Au1 Bi1 Ca1 Ce1 O6 (space group P2/m, #10) by PBEsol → unit-cell volume (20 atoms) 283.0 Å³
As1 K1 Mn4 S3 (space group P4/mmm, #123) by r2SCAN → unit cell volume (18 atoms) 449.6 Å³
Ba1 Br1 H3 Sr1 (space group C2/m, #12) by LDA → cell volume 439.0 Å³, number of atoms in the cell 24
B1 Ce1 N1 Ni1 (space group P4/nmm, #129) by r2SCAN → conventional cell volume (8 atoms) 96.64 Å³
S4 Se4 V1 W3 (space group P3m1, #156) by PBE+D3(BJ) → conventional cell volume 220.8 Å³, number of atoms in the cell 12
C2 Ga1 Y6 Zn1 (space group Fm3̄m, #225) by PET-MAD-S 1.6 (machine-learned potential) → unit cell volume 918.8 Å³, number of atoms in the cell 40
Zn2Sn2BiAsSb2 (space group P1) by r2SCAN → unit-cell volume (Z = 1) 244.8 Å³, volume per atom 30.60 Å³
C1 O1 S1 (space group R3m, #160) by MACE-MPA-0+D3(BJ) (machine-learned potential) → cell volume V (hexagonal axes) 209.2 Å³, number of atoms in the cell 9
Ge3 Si2 Sn1 (space group P3m1, #156) by MACE-MPA-0 (machine-learned potential) → unit cell volume (6 atoms) 145.3 Å³
Ga1 Mg2 Zr1 (space group I4/mmm, #139) by LDA → conventional cell volume 158.5 Å³, number of atoms in the cell 8
cubic perovskite RbCoF₃ by LAK → volume of the conventional unit cell 70.60 Å³, number of formula units Z 1
Al1 Lu1 O3 (space group Pmc2₁, #26) by r2SCAN+rVV10 → volume of the unit cell (Z = 2) 106.5 Å³